{"compound": "Ni7Cu2", "space_group": "P-62m, hexagonal", "method": "PBEsol+DMFT", "Sommerfeld coefficient γ [mJ/(mol K²)]": 170.73}
{"compound": "Na4AuSn", "space_group": "Fmmm, orthorhombic", "method": "r2SCAN meta-GGA", "E_above_hull [meV/atom]": 17, "crystal binding energy relative to isolated atoms [eV per atom]": 2.10, "density of states at the Fermi energy [per eV per atom]": 0.38, "band-structure Sommerfeld coefficient γ_band [mJ/(mol K²)]": 5.34, "ρ_calc [g/cm3]": 4.44, "formation energy with SOC [eV per atom]": -0.268}
{"compound": "HfGe", "space_group": "Fm-3m, cubic", "method": "r2SCAN meta-GGA", "vibrational entropy S_vib at T = 50 K [J/(mol K)]": 7.6, "vibrational entropy S_vib at T = 100 K [J/(mol K)]": 24.2, "vibrational entropy S_vib at T = 200 K [J/(mol K)]": 51.4, "vibrational entropy S_vib at T = 298 K [J/(mol K)]": 69.8, "vibrational entropy S_vib at T = 600 K [J/(mol K)]": 103.6, "vibrational entropy S_vib at T = 1000 K [J/(mol K)]": 128.8}
{"compound": "FeCo3", "space_group": "Imma", "method": "r2SCAN meta-GGA", "E_above_hull [meV/atom]": 3, "crystal binding energy relative to isolated atoms [eV per atom]": 4.82, "density of states at the Fermi energy [per eV per atom]": 0.66, "band-structure Sommerfeld coefficient γ_band [mJ/(mol K²)]": 6.20, "ρ_calc [g/cm3]": 8.64}
{"compound": "AgAu2F12", "space_group": "P-1, triclinic", "method": "r²SCAN+rVV10", "vibrational entropy S_vib at T = 50 K [J/(mol K)]": 58, "vibrational entropy S_vib at T = 100 K [J/(mol K)]": 142, "vibrational entropy S_vib at T = 200 K [J/(mol K)]": 290, "vibrational entropy S_vib at T = 298 K [J/(mol K)]": 404, "vibrational entropy S_vib at T = 600 K [J/(mol K)]": 636, "vibrational entropy S_vib at T = 1000 K [J/(mol K)]": 820}
{"compound": "Sr2Pd4AuBi3", "space_group": "P-4m2, tetragonal", "method": "r²SCAN+rVV10", "E_above_hull [meV/atom]": 28, "crystal binding energy relative to isolated atoms [eV per atom]": 3.90, "density of states at the Fermi energy [per eV per atom]": 0.43, "band-structure Sommerfeld coefficient γ_band [mJ/(mol K²)]": 10.2, "ρ_calc [g/cm3]": 9.85, "formation energy with SOC [eV per atom]": -0.555}
{"compound": "Sc4Ni2PdIn", "space_group": "R-3m, rhombohedral", "method": "r2SCAN meta-GGA", "E_above_hull [meV/atom]": 75, "crystal binding energy relative to isolated atoms [eV per atom]": 4.53, "density of states at the Fermi energy [per eV per atom]": 0.55, "band-structure Sommerfeld coefficient γ_band [mJ/(mol K²)]": 10.32, "ρ_calc [g/cm3]": 6.01}
{"compound": "BaO", "space_group": "F-43m, cubic", "experimental value": "BaO (B1, Fm-3m): linear thermal expansion coefficient 17.8 10⁻⁶/K (293 to 1148 K); BaO (Fm-3m): Grüneisen parameter 1.56, heat capacity 47.8 J/(mol K) (298 K), standard entropy 70.4 J/(mol K) (298 K)", "method": "PET-OMAD-S (machine-learned potential)", "coefficient of linear expansion at room temperature averaged over the three principal axes [×10⁻⁶ K⁻¹]": 8.498, "thermodynamic Grüneisen parameter γ_th at room temperature": 0.893, "heat capacity at constant pressure (300 K) [J/(mol K)]": 46.18, "standard entropy at 298.15 K [J/(mol K)]": 74.16}